Computed values

Formula & Symmetry & Theory & Result & experimental value \\
\hline
Co$_3$(PO$_4$)$_2$·H$_2$O & No. 14 & hybrid DFT (HSE06) & calculated smallest valence-to-conduction band separation at the same k-point 4.56 eV & - \\
KBiGeO4 & P21/m & hybrid DFT (HSE06) & calculated smallest valence-to-conduction band separation at the same k-point 4.25 eV; calculated band gap with SOC 3.98 eV; calculated lowest direct energy gap with spin–orbit effects 3.99 eV & - \\
rock-salt lead(II) telluride & No. 225 & PBE0 & calculated smallest valence-to-conduction band separation at the same k-point 1.72 eV & smallest direct gap = 0.32 eV (rocksalt, 300 K) \\
cadmium telluromolybdate (CdMoTeO$_6$) & No. 113 & r2SCAN+rVV10, corrected for spin-orbit coupling & calculated smallest valence-to-conduction band separation at the same k-point 3.51 eV & band gap = 3.59 eV (tetragonal) \\
cubic zinc fluorozirconate & - & DFT (r2SCAN) & calculated smallest valence-to-conduction band separation at the same k-point 6.80 eV & - \\
C7H9N3O2 & P-1 & hybrid DFT (HSE06) & calculated smallest valence-to-conduction band separation at the same k-point 3.63 eV; calculated band gap with SOC 3.63 eV & - \\
C$_5$H$_{12}$CdCl$_3$N & No. 9 & hybrid DFT (HSE06) & calculated smallest valence-to-conduction band separation at the same k-point 5.65 eV; calculated band gap with SOC 5.65 eV & - \\
CaHf(BH$_4$)$_6$ & No. 202 & r2SCANh & calculated smallest valence-to-conduction band separation at the same k-point 5.50 eV; volumetric mass density 1.62 g/cm3; E$_{compound}$ − E$_{competing}$ phases 9 meV/atom & - \\
C$_7$H$_3$Br$_2$N & No. 12 & r2SCAN+rVV10 & calculated smallest valence-to-conduction band separation at the same k-point 3.41 eV & - \\
Tl$_4$ScCl$_7$ & No. 12 & hybrid DFT (HSE06) & calculated smallest valence-to-conduction band separation at the same k-point 3.67 eV; calculated band gap with SOC 3.60 eV; calculated lowest direct energy gap with spin–orbit effects 3.63 eV & - \\
Fr$_2$LaAgBr$_6$ & No. 225 & hybrid DFT (HSE06) & calculated smallest valence-to-conduction band separation at the same k-point 4.97 eV; calculated band gap with SOC 4.45 eV; calculated lowest direct energy gap with spin–orbit effects 4.87 eV & - \\
KLiRhF$_5$ & No. 15 & DFT (r2SCAN) & calculated smallest valence-to-conduction band separation at the same k-point 1.70 eV & - \\
SrCaTi$_2$O$_6$ & No. 63 & hybrid DFT (HSE06) & calculated smallest valence-to-conduction band separation at the same k-point 3.60 eV & - \\
CaCdCl4 & P2/m & hybrid DFT (HSE06) & calculated smallest valence-to-conduction band separation at the same k-point 5.27 eV; calculated band gap with SOC 5.26 eV & - \\
Ba2CaWN4 & Pbca & hybrid DFT (HSE06) & calculated smallest valence-to-conduction band separation at the same k-point 3.49 eV; calculated band gap with SOC 3.46 eV; calculated lowest direct energy gap with spin–orbit effects 3.48 eV & - \\
cadmium silicon diphosphide (CdSiP$_2$) & No. 29 & HSEsol & calculated smallest valence-to-conduction band separation at the same k-point 2.14 eV; volumetric mass density 4.05 g/cm3 & CdSiP2 (I-42d): smallest direct gap = 2.71 eV (300 K, reflectance spectra); CdSiP2 (chalcopyrite, I-42d): density = 4 g/cm³ \\
SrGeN$_2$ & No. 15 & hybrid DFT (HSE06) & calculated smallest valence-to-conduction band separation at the same k-point 3.67 eV; calculated band gap with SOC 3.63 eV & - \\
K6Fe3Br14 & P1 & hybrid DFT (HSE06) & calculated smallest valence-to-conduction band separation at the same k-point 2.45 eV & - \\
Cs$_2$ReBr$_5$F & No. 107 & r2SCAN+rVV10 & calculated smallest valence-to-conduction band separation at the same k-point 1.82 eV; calculated band gap with SOC 1.69 eV & - \\